[PBE+MBD-FI] ordered AuTe₀.₅S₀.₅ (space group Pmn2₁, #31), scheme: MBD-FI, parts: layers: equilibrium volume V0 calculated with PBE+MBD-FI = 25.57 Å³ per atom, exfoliation energy E_exf calculated with PBE+MBD-FI = 22.4 meV/Å^2
[PBE+MBD-FI] HgCH₄ (space group P2₁/m, #11), scheme: MBD-FI, parts: molecules: equilibrium volume V0 calculated with PBE+MBD-FI = 13.44 Å³ per atom, crystal lattice energy at the PBE+MBD-FI level = 35.6 kJ/mol